Simulation summary

Within r²SCAN+rVV10 with HSE06 band edges, an interstitial Li atom in orthorhombic vanadium pentoxide [No. 59] (at the allowed chemical potentials that minimize its formation energy) (remark: further charges may be stable) is found to have a formation energy with Fermi level in mid gap of -0.57 eV.

Within r²SCAN with HSE06 band edges, Li at the Zn position in CdZn4Se5 [No. 119] (crystallographic site 4e at (0, 0, 0.39), synthesis conditions most favoring the defect) is found to have a formation energy with Fermi level in mid gap of 0.06 eV.

N at the S position in Cu2CdSnTe3S [No. 8] (at the allowed chemical potentials that minimize its formation energy) was studied in r²SCAN+rVV10 with HSE06 band edges, where its formation energy with Fermi level in mid gap equals 2.63 eV.

Within r²SCAN+rVV10 with HSE06 band edges, a vacant Ge site in La3CuGeSe7 [No. 173] (at the allowed chemical potentials that minimize its formation energy) is found to have a formation energy with Fermi level in mid gap of 2.17 eV.

Within r²SCAN+rVV10 with HSE06 band edges, La at the Sr position in Sr4Se3S [No. 123] (Wyckoff 1a (0, 0, 0), at the chemical potential limit that most favors the defect) (remark: further charges may be stable) is found to have a formation energy with Fermi level in mid gap of -0.73 eV.

Within r²SCAN with HSE06 band edges, La at the Sr position in Sr2(CN2)Cl2 [No. 12] (at the allowed chemical potentials that minimize its formation energy) is found to have a formation energy with Fermi level in mid gap of 0.01 eV.

Within r²SCAN with HSE06 band edges, Cr on Pt's site in PtIn6Ge2O9 [Fm-3m] (in the growth that favours it most) is found to have a formation energy with Fermi level in mid gap of 3.74 eV.

Within r²SCAN with HSE06 band edges, N on S's site in Mg4HgS5 [R3m] (site 3a at 0 0 0.15, in the growth that favours it most) (remark: further charges may be stable) is found to have a formation energy with Fermi level in mid gap of 3.45 eV.

La at the Sr position in Sr3Mg2Cu2As4 [No. 164] (Wyckoff 1a (0, 0, 0), at the chemical potential limit that most favors the defect) was studied in r²SCAN with HSE06 band edges (remark: further charges may be stable), where its formation energy with Fermi level in mid gap equals 0.78 eV.

Within r²SCAN with HSE06 band edges, F at the O position in K3NaTh2O6 [No. 15] (8f position, fractional coordinates 0.15, 0.27, 0.65, synthesis conditions most favouring the defect) (remark: further charges may be stable) is found to have a formation energy with Fermi level in mid gap of 0.20 eV.

Interstitial H in Cs2Te3 [Cmc21] (in the growth that favours it most) was studied in r²SCAN+rVV10 with HSE06 band edges, where its formation energy with Fermi level in mid gap equals 1.27 eV.

F at the O position in Ba2Sn3O8 [No. 12] (Wyckoff 4i, x = 0.4, y = 0, z = 0.52, growth conditions giving the defect its lowest formation energy) was studied in r²SCAN with HSE06 band edges, where its formation energy with Fermi level in mid gap equals -0.23 eV.